| Formula | Symmetry | System | Functional | Result |
|---|---|---|---|---|
| (1 0 -1)-oriented 2-MnP4 surface | - | terminated by P over P and Mn, from the bulk band edges | r2SCAN | surface electron affinity 4.7 eV |
| (10-10)-oriented Cs3B6H12Se4Br surface | P63mc | terminated by 2 H over Se, B, half a plane of H, B2H2 and Se, from the bulk band edges | r2SCAN | surface electron affinity 1.7 eV |
| rubidium molybdenum sulfide Rb2MoS4 | Pnma | (1 0 1)-oriented surface, terminated by 2 S over Rb, from the bulk band edges | r2SCAN+rVV10 | surface electron affinity 3.9 eV |
| zinc rhenium oxide ZnRe2O8 | P-3m1 | two-dimensional (2D) nanosheet, 1 monolayer | HSE06+D3(BJ) | surface electron affinity 4.4 eV |
| Ba-Ca-Sn compound BaCaSn | Pnma | (0 1 0)-oriented surface, 7.9 Å thick film | HSE06 | surface electron affinity 2.9 eV |
| gold fluoride Au3F8 | P21/c | (0 1 0)-oriented surface, terminated by F over Au, from the bulk band edges | r2SCAN+rVV10 | surface electron affinity 7.2 eV |
| aluminum selenide Al2Se3 | - | film, in (110) orientation,, approximately 7 Å thick | HSE06 | electron affinity 3.7 eV |
| (1 0 -1)-oriented SrSeO3 surface | P21/m | terminated by Se over 2 O, from the bulk band edges | HSE06 | surface electron affinity 1.6 eV |
| (0001)-oriented AgCSO3F3 surface | R-3 | terminated by 3 F over C, from the bulk band edges | HSE06 | surface electron affinity 3.1 eV |
| (1 1 0)-oriented SrSi6N8 surface | Imm2 | terminated by half a plane of Sr over N, from the bulk band edges | HSE06 | surface electron affinity 0.7 eV |
| CrTi2O5 | P-1 | (010) surface, ending in O over O and 2 Ti, from the bulk band edges | r2SCAN+U | surface electron affinity 3.9 eV |
| indium molybdenum oxide In2Mo3O12 | Pbcn | (1 0 0)-oriented surface, terminated by O over O and MoO, from the bulk band edges | r2SCAN | surface electron affinity 4.3 eV |
| sodium phosphide NaP | - | film, in (001) orientation,, about 10 Å thick, with lithium in place of the outermost sodium | vdW-DF | electron affinity 2.1 eV |
| Ba2FeTaO6 | Fm-3m | (100) surface, ending in half a plane of Ba2O2 over FeTaO4, from the bulk band edges | r2SCAN+U | surface electron affinity 1.6 eV |
| copper cadmium indium sulfide CuCd2InS4 | I-42m | (1 0 1)-oriented surface, terminated by half a plane of Cu over S, from the bulk band edges | r2SCAN | surface electron affinity 4.9 eV |
| cesium zinc bromide CsZnBr3 | C2/m | (0 0 1)-oriented surface, 5.8 Å thick film | LDA | surface electron affinity 1.9 eV |